DFT results

[DFT (r2SCAN)] Ti2Pd3 (#63): unit cell volume = 308.1 Å³, number of atoms in the cell = 20
[SevenNet-0 (machine-learned potential)] CuAlO2 (#166): cell volume V (hexagonal axes, Z = 3) = 111.9 Å³
[hybrid DFT (HSE06)] Sr4Ir4TlCdSi2 (#107): cell volume V = 588.5 Å³, number of formula units Z = 2, volume per atom = 24.52 Å³
[r2SCAN+SOC] In2Al2NSb3 (P-4m2): conventional cell volume (Z = 1) = 212.1 Å³